{"formula": "AlGaCo2Fe2V2", "sg": "No. 115", "xc": "r²SCAN", "theoretical band gap E_g [eV]": 0.00}
{"formula": "ZnAg2CaF8", "sg": "No. 12", "case": "neutral Ag vacancy, 24-atom supercell, referenced to the pure elements", "xc": "HSE", "remark": "doubtful: it includes the strain energy of another functional's geometry", "E_form [eV]": 2.09}
{"formula": "C10H18CaO5", "sg": "No. 2", "case": "mobile electrons", "xc": "r²SCAN+SOC", "remark": "The electrons are so heavy that they may hop rather than move in bands, which the calculation assumes", "S at carrier concentration 1e+18 cm⁻³ and T = 600 K [μV K⁻¹]": -752, "S at carrier concentration 1e+19 cm⁻³ and T = 600 K [μV K⁻¹]": -554, "S at carrier concentration 1e+20 cm⁻³ and T = 600 K [μV K⁻¹]": -355, "S at carrier concentration 1e+21 cm⁻³ and T = 600 K [μV K⁻¹]": -151}
{"formula": "Mo2CuTmO8", "sg": "No. 82", "xc": "HSE", "remark": "4f levels left out", "theoretical band gap E_g [eV]": 1.98}
{"formula": "Cr2CaF12", "sg": "No. 2", "xc": "r²SCAN+U+rVV10", "intralayer electron effective mass [mₑ]": 13, "electron density-of-states effective mass [mₑ]": 5.8, "effective density of states at the conduction band edge at 300 K [cm^-3]": 3.5e+20, "E(next same-spin CB) − E(lowest CB) [eV]": 0.01, "energy of the opposite-spin conduction band minimum above the CBM [eV]": 0.87, "m_h [mₑ]": 24}
{"formula": "Mn2Li2OF6", "sg": "No. 2", "xc": "r²SCAN+U", "mean atomic volume [Å3/atom]": 10.7}
{"formula": "InY5Se4", "sg": "No. 87", "xc": "r²SCAN+rVV10", "elastic stiffness constant C16 [GPa]": 24.3}
{"formula": "Al3Ga3Ti2", "sg": "No. 47", "xc": "r²SCAN", "R(450 nm) [%]": 49, "R(550 nm) [%]": 49, "R(633 nm) [%]": 44, "R(650 nm) [%]": 44}